compound	space group	method	remark	result
InTe	P63/mmc	PBE+D3	-	volume of the conventional unit cell (8 atoms) 291.2 Å³
orthorhombic Ta2O5	Pmmn	vdW-DF2	-	volume of the conventional unit cell 205.0 Å³; number of formula units Z 2
Nb2Ni	Fmmm	r²SCAN	-	volume of the conventional unit cell 184.6 Å³; number of formula units Z 4
monoclinic Ga2AlPAs2	Cm	r²SCAN	-	volume of the conventional unit cell 263.3 Å³; number of formula units Z 2; volume per atom 21.94 Å³
trigonal BTe	P-3m1	r2SCAN+rVV10	-	volume of the conventional unit cell 84.72 Å³; number of formula units Z 2
Ti2W4Ni3B6	Immm	r²SCAN	-	volume of the conventional unit cell (30 atoms) 306.6 Å³; volume per atom 10.22 Å³
cubic ZrCr2Mn	F-43m	HSE	-	volume of the conventional unit cell 211.1 Å³; number of atoms in the cell 16; volume per atom 13.20 Å³
wolframite InTaO4	P2/c	GGA-PBE	-	volume of the conventional unit cell 149.7 Å³; number of atoms in the cell 12
CdZnTe2	P4/mmm	GGA-PBEsol	-	volume of the conventional unit cell 100.2 Å³; number of atoms in the cell 4; volume per atom 25.05 Å³
hexagonal CsRh3Pb5	P6/mmm	GGA-PBE	-	volume of the conventional unit cell (Z = 1) 280.2 Å³
monoclinic Cs4CdZnGe2	C2/m	GGA-PBEsol	-	volume of the conventional unit cell 610.7 Å³; number of formula units Z 2
orthorhombic FeCuSb2Te2	Pmc2_1	GGA-PBEsol	not the ground state	volume of the conventional unit cell (12 atoms) 331.5 Å³
trigonal Pb3InS3I	P3m1	r2SCAN+rVV10	-	volume of the conventional unit cell 235.0 Å³; number of formula units Z 1
Pt2Ni3Ge4	P3m1	r2SCAN+rVV10	-	volume of the conventional unit cell 130.9 Å³; number of atoms in the cell 9
orthorhombic Ga3P2Sb	Imm2	PET-OMat-S (machine-learned potential)	-	volume of the conventional unit cell 282.9 Å³; number of formula units Z 2
trigonal GaBP2	P3m1	GGA-PBEsol	-	volume of the conventional unit cell 62.21 Å³; number of atoms in the cell 4